compound, method, remark, result
"magnesium-doped GaAs with a dopant concentration of 10^17.3 cm⁻³, grown at 600 °C and anion share 0", VASP (PBEsol with hybrid band edges), -, log10 of the hole concentration in cm⁻³ 17.27; acceptor ionization energy 0.0203 eV; log10 of the compensating charge concentration in cm⁻³ 14; supersaturation Δμ -0.104 eV
"AlAs with 30% GaAs, doped with 10^17.7 cm⁻³ Be, grown at 590 °C with anion share 0.7", VASP (PBEsol with hybrid band edges), -, log10 of the hole concentration in cm⁻³ 17.58; acceptor ionization energy 0.0543 eV; supersaturation Δμ -0.325 eV
"aluminum-doped 4H-SiC with a doping concentration of 10^17.58 cm⁻³, annealed at 1400 °C after growth at 1400 °C, an anion share of 1 and a hydrogen pressure of 10^−1 bar", VASP (PBEsol with hybrid band edges), "hydrogen from H2 or its compound with the anion, whichever gives it the lower chemical potential", log10 of the hole concentration in cm⁻³ 15.61; log10 of the compensating charge concentration in cm⁻³ 12.17; supersaturation Δμ -0.899 eV
"sodium-doped SnS with a dopant concentration of 10^18.6 cm⁻³, grown at 300 °C and anion share 1", VASP (PBEsol with hybrid band edges), -, log10 of the hole concentration in cm⁻³ 18.64; acceptor ionization energy 0.00140 eV; supersaturation Δμ -0.266 eV
"crystal of ZnTe with phosphorus doping of 10^17.4 per cm³, thermally annealed at 400 °C following 1000 °C growth at anion share 0.5 under hydrogen at 10^0 bar", VASP (PBEsol with hybrid band edges), -, log10 of the hole concentration in cm⁻³ 17.55; log10 of the compensating charge concentration in cm⁻³ 14.45; supersaturation Δμ -0.805 eV
"crystal of WS₂ with niobium doping of 10^19.5 per cm³, thermally annealed at 425 °C following 925 °C growth at anion share 0.7 under hydrogen at 10^−3.5 bar", VASP (PBEsol with hybrid band edges), "hydrogen from H2 or its compound with the anion, whichever gives it the lower chemical potential", log10 of the hole concentration in cm⁻³ 18.28; acceptor ionization energy 0.186 eV; supersaturation Δμ -0.533 eV
"AlSb, doped with 10^20.62 cm⁻³ Zn, grown at 700 °C with anion share 0.75", VASP (PBEsol with hybrid band edges), -, log10 of the hole concentration in cm⁻³ 19.85; supersaturation Δμ 0.168 eV
"beryllium-doped BAs with a dopant concentration of 10^18.55 cm⁻³, grown at 900 °C and anion share 1", our DFT code (r2SCAN), -, log10 of the hole concentration in cm⁻³ 18.48; supersaturation Δμ -0.443 eV
B-doped Si (10^19.55 cm⁻³) grown at 1200 °C, VASP (PBEsol), -, log10 of the hole concentration in cm⁻³ 19.55; acceptor ionization energy 0.0263 eV; log10 concentration at the solubility limit (at./cm³) 20.22; supersaturation Δμ -0.237 eV
"crystal of SnO grown under hydrogen at 10^−3 bar, anion share 1 and a temperature of 700 °C, with thallium doping of 10^19.8 per cm³", VASP (PBEsol), "hydrogen from H2 or its compound with the anion, whichever gives it the lower chemical potential", log10 of the hole concentration in cm⁻³ 19.87; acceptor ionization energy 0.0606 eV; supersaturation Δμ -0.0562 eV
"ZnTe–CdTe alloy (10% CdTe) doped with P to 10^17.05 cm⁻³, grown at 750 °C, anion share 0 and a hydrogen partial pressure of 10^0 bar, with a post-growth anneal at 400 °C", our DFT code (r2SCAN), -, log10 of the hole concentration in cm⁻³ 17.13; acceptor ionization energy 0.0452 eV; supersaturation Δμ -1.18 eV
"SnSe, doped with 10^17 cm⁻³ Na, grown at 300 °C with anion share 1", VASP (PBEsol with hybrid band edges), -, log10 of the hole concentration in cm⁻³ 18.01; log10 concentration at the solubility limit (at./cm³) 19.42; supersaturation Δμ -0.441 eV
"crystal of CuAlO₂ with magnesium doping of 10^20.58 per cm³, thermally annealed at 550 °C following 1100 °C growth at anion share 0.6 and copper share 1 under hydrogen at 10^−0.5 bar", HSE06 defect energies in mass-action equilibrium, "hydrogen from H2 or its compound with the anion, whichever gives it the lower chemical potential", log10 of the hole concentration in cm⁻³ 18.14; log10 of the compensating charge concentration in cm⁻³ 14.58
"(Ge, Te) co-doped GaAs–21% GaP (10^20.2 cm⁻³ Ge, 10^18.8 cm⁻³ Te) annealed at 475 °C after growth at 1000 °C in 10^−1 bar of hydrogen at anion share 0", VASP (PBEsol with hybrid band edges), -, log10 of the hole concentration in cm⁻³ 19.11; log10 concentration at the solubility limit (at./cm³) 20.32; supersaturation Δμ -0.0301 eV
"MoSe₂:As (50% WSe₂, [As] = 10^18 cm⁻³, growth temperature 1100 °C, anion share 0.1)", VASP (PBEsol), -, log10 of the hole concentration in cm⁻³ 17.74; acceptor ionization energy 0.0842 eV; log10 concentration at the solubility limit (at./cm³) 19.92; supersaturation Δμ -0.679 eV
"phosphorus-doped ZnTe with a dopant concentration of 10^19.1 cm⁻³, grown at 1000 °C and anion share 0.2", our DFT code (r2SCAN), -, log10 of the hole concentration in cm⁻³ 19.10; acceptor ionization energy 0.0447 eV; supersaturation Δμ -0.744 eV
"doped diamond (C) sample (dopant B, dopant density 10^20.27/cm³, growth temp. 1600 °C)", HSE06 (33% exact exchange in cubic BN) defect energies in mass action, -, log10 of the hole concentration in cm⁻³ 19.44; log10 concentration at the solubility limit (at./cm³) 19.65; supersaturation Δμ 0.481 eV
Ga-doped Si (10^19.8 cm⁻³) grown at 1200 °C, our DFT code (r2SCAN), -, log10 of the hole concentration in cm⁻³ 19.80; supersaturation Δμ -0.358 eV
"SnS, doped with 10^19.43 cm⁻³ Na and 10^19.4 cm⁻³ Pb, grown at 300 °C with anion share 1", our DFT code (r2SCAN), -, log10 of the hole concentration in cm⁻³ 19.59; log10 concentration at the solubility limit (at./cm³) 20.09; supersaturation Δμ -0.168 eV
"SnSe, doped with 10^19.6 cm⁻³ Ag, grown at 450 °C with anion share 1", VASP (PBEsol with hybrid band edges), -, log10 of the hole concentration in cm⁻³ 19.56; acceptor ionization energy 0.00916 eV; supersaturation Δμ 0.154 eV
"beryllium-doped GaAs with a dopant concentration of 10^18.85 cm⁻³, grown at 800 °C and anion share 0.52", VASP (PBEsol), -, log10 of the hole concentration in cm⁻³ 18.85; log10 of the compensating charge concentration in cm⁻³ 13.82; log10 concentration at the solubility limit (at./cm³) 20.71; supersaturation Δμ -0.865 eV
gallium-doped Si–16% Ge alloy grown at 900 °C with a dopant concentration of 10^19.97 cm⁻³, VASP (PBEsol), -, log10 of the hole concentration in cm⁻³ 19.97; log10 of the compensating charge concentration in cm⁻³ 13.34; log10 concentration at the solubility limit (at./cm³) 20.18; supersaturation Δμ -0.0748 eV
"MgTe:Li (48% ZnTe, [Li] = 10^17.3 cm⁻³, growth temperature 600 °C, anion share 1)", VASP (PBEsol with hybrid band edges), -, log10 of the hole concentration in cm⁻³ 15.48; log10 of the compensating charge concentration in cm⁻³ 16.98; supersaturation Δμ -0.421 eV
"lithium-doped CuI with a dopant concentration of 10^17.9 cm⁻³, grown at 100 °C and anion share 0.8", HSE (33% exact exchange) defect energies in mass action, -, log10 of the hole concentration in cm⁻³ 19.86